DFT results

Task: estimate the r2SCAN+rVV10 result for orthorhombic BiIn2S4 (space group Imma, orthorhombic).
Answer: shear modulus of elasticity 9.7 GPa, Young's modulus of elasticity 27.7 GPa, transverse contraction ratio 0.42, D_calc 5.25 g cm⁻³, hydrostatic bulk modulus 60.6 GPa and universal elastic anisotropy index 0.51

Q: What does r2SCAN+rVV10 give for Cs2LaNdSe4 (space group P2/m)?
A: The hole effective mass along a is 0.71 m₀, the mh* along b is 0.71 m₀ and the effective mass of holes along c* is 3.5 m₀.